* BaPd₂Ge in Pmmn: r²SCAN+rVV10 bulk modulus 64 GPa
* La2YRhAl3Si2 in Amm2, (031) surface, ending in Al over Al and Si: r2SCAN WF 4.14 eV
* Lu/InAs(110) Schottky junction: r²SCAN with HSE06 band edges (remark: this method failed a lab check: a barrier's change between two contacts on one III–V crystal; this method failed a lab check: a barrier's change between two nitrides or other such compounds on Si or Ge) Schottky barrier to the conduction band -0.392 eV, Schottky barrier to the valence band 0.641 eV
* Ge₅Te₆ in R3̄m: r²SCAN+rVV10 total DOS at the Fermi energy calculated with SOC 0.46 per eV per atom